Sr2CoO2Cl2 (I4/mmm) by PBE => total spin moment 2.42 μB per formula unit
cubic Ba2 F6 Zn1 (Fm-3m, cubic) by HSE06 => total magnetic moment per formula unit 0.00 μB
tetragonal Ba1 S14 Sc12 (P4/mmm, tetragonal) by r2SCAN => total spin moment per formula unit 0.00 μB
ZnV2O6 (Ccce) by r²SCAN+rVV10 => total magnetic moment 0.00 μB per formula unit
hexagonal Sb3 Se1 Zr5 (P6_3/mcm, hexagonal) by PBEsol => total magnetic moment per formula unit 0.00 μB
orthorhombic Ta4 Ti1 W3 (Pmmm, orthorhombic) by r2SCAN => total magnetic moment 0.00 μB/formula unit
Ag3MnS4 (I-42m) by r2SCAN => total magnetic moment 2.0 μB/formula unit
CeIrSi3 (I4mm) by PBEsol (remark: doubtful) => net moment 0.27 μB/formula unit
monoclinic Ag2 Co2 O6 Te1 (C2/m, monoclinic) by r2SCAN (remark: another spin order may be lower) => total magnetic moment 6.00 μB/formula unit
rhombohedral Cd1 Mg1 Te2 (R3m, rhombohedral) by r²SCAN+rVV10 => total magnetic moment per formula unit 0.00 Bohr magnetons
monoclinic Ge1 Mn1 Os1 (C2/m, monoclinic) by r2SCAN => magnetic moment 0.00 μB/formula unit
IrBe (Pm-3m) by r2SCAN => magnetic moment per formula unit 0.00 μB
CeCu2Si2 (I4/mmm) by PBEsol => magnetic moment 0.00 μB/formula unit
Sc2Co21B6 (Fm-3m) by r2SCAN => net magnetic moment 29.34 μB/formula unit
rhombohedral S1 Sb4 Se2 (R-3m, rhombohedral) by r²SCAN+D4 => magnetic moment 0.00 μB per formula unit
tetragonal Co2 Ir1 Ta2 (P4/mbm, tetragonal) by r2SCAN => net magnetic moment 0.00 μB per formula unit
tetragonal In2 Ni4 Rb1 (I4/mcm, tetragonal) by PBE => magnetic moment 0.00 μB/formula unit
trigonal Ge1 Mn2 Se6 Ta1 (P312, trigonal) by r²SCAN+rVV10 (remark: the magnetic order is undecided) => total magnetic moment 0.77 μB/formula unit
hexagonal Ge2 Nb3 Si1 V3 (P-62m, hexagonal) by r2SCAN (remark: another spin order may be lower) => net moment per formula unit 3.81 μB
cubic Ba2 O6 Sb1 Tb1 (Fm-3m, cubic) by PBEsol (remark: other calculations of this phase find no net moment) => net magnetic moment 6.0 μB per formula unit
L12 Fe3Ni by rev-vdW-DF2 => net moment 5.66 μB/formula unit
monoclinic Gd8 Ir1 O32 Ta7 (C2, monoclinic) by r2SCAN (remark: the magnetic order is undecided) => net magnetic moment 26.00 μB per formula unit
manganese(II) metasilicate clinopyroxene by PBEsol (remark: in its own antiferromagnetic order) => net moment per formula unit 0.00 μB
hexagonal Cs2 O5 Zr2 (P-6m2, hexagonal) by r2SCAN => magnetic moment 0.00 μB per formula unit